First-principles data

Ni2PtSn6 [P-31m] by DFT (r2SCAN) -> real part of the dielectric constant at a wavelength of 633 nm -7.6, ε$_2$ at 633 nm 24
Li$_2$P$_2$S$_6$ [C2/m] by r²SCAN+rVV10 -> mass density 2.18 g/cm^3, energy above the lowest-energy combination of other phases 16 meV/atom, E$_{coh}$ 3.56 eV atom⁻¹
GeSi$_2$C$_2$Sn [I-4m2] by hybrid DFT (HSE06) -> computed E$_g$ 0.00 eV
silver phosphate (110) [P-43n] on cadmium sulfide (110) [F-43m] by r²SCAN+rVV10 with HSE06 band edges -> valence band offset of Ag$_3$PO$_4$ with respect to CdS 0.32 eV, conduction band offset of Ag$_3$PO$_4$ with respect to CdS -0.02 eV
Hf$_4$Ru$_7$Si$_6$ [Im-3m], neutral ruthenium vacancy (VRu) (6-fold site), 34-atom cell by WC -> D(E) averaged from about 0.4 eV below to about 0.4 eV above E$_F$ 0.710 states/eV per atom
AgBiCr$_2$O$_8$ [I-4], free carriers (electrons) by HSE06 with spin–orbit coupling -> thermoelectric power at 900 K and a carrier density of 1e+18 cm⁻³ -776 uV/K, thermoelectric power at 900 K and a carrier density of 1e+19 cm⁻³ -578 uV/K, thermoelectric power at 900 K and a carrier density of 1e+20 cm⁻³ -380 uV/K, thermoelectric power at 900 K and a carrier density of 1e+21 cm⁻³ -183 uV/K
proustite Ag$_3$AsS$_3$, free carriers (electrons) by HSE06 with spin–orbit coupling -> peak thermoelectric power factor per relaxation time at 300 K for a thermopower magnitude of 100 μV/K or more 14 ×10¹⁰ W/(m K² s)
Sc$_2$Pt [Pnma], (101) surface plane by DFT (r2SCAN) -> γ$_{surf}$ 1.48 J m⁻²
TlPu(AsO$_4$)$_2$ [C2/m] by r²SCAN+U -> magnitude of the Pu spin magnetic moment with spin-orbit coupling 2.62 μ_B, net spin moment with SOC 2.85 μB per formula unit
cryolite-type Na$_3$ScCl$_6$ by r²SCAN+rVV10 -> mass density 2.39 g/cm^3, energy above the lowest-energy combination of other phases -4 meV/atom, E$_{coh}$ 3.84 eV atom⁻¹
CdTe, -1.6% uniaxial strain along [110] by DFT-LDA -> wavenumber of the lowest-lying optical phonon at the Brillouin zone centre (negative if imaginary) 151.1 cm-1
La$_3$Ga$_4$Cl [I4/mcm] by r²SCAN with spin–orbit coupling (remark: The undoped crystal's own electrons and holes change the coefficient by 10 μV/K or more up to 10²¹ per cm³ at 300 K, up to 10²¹ at 600 K and up to 10²¹ at 900 K, and the second set's often at heavier doping and lower temperature too. Those values, of which some even have their sign reversed, hang on the overlap, and on giving electrons and holes the same relaxation time. r2SCAN can close a real gap. HSE06 gives these bands no gap) -> intrinsic electrical conductivity in the a direction divided by the relaxation time at 300 K 120 ×10¹⁸ per Ω m s, intrinsic electrical conductivity in the a direction divided by the relaxation time at 600 K 120 ×10¹⁸ per Ω m s, intrinsic electrical conductivity in the a direction divided by the relaxation time at 900 K 120 ×10¹⁸ per Ω m s, conductivity-to-relaxation-time ratio (undoped, c direction, 300 K) 160 ×10¹⁸ per Ω m s, conductivity-to-relaxation-time ratio (undoped, c direction, 600 K) 160 ×10¹⁸ per Ω m s, conductivity-to-relaxation-time ratio (undoped, c direction, 900 K) 150 ×10¹⁸ per Ω m s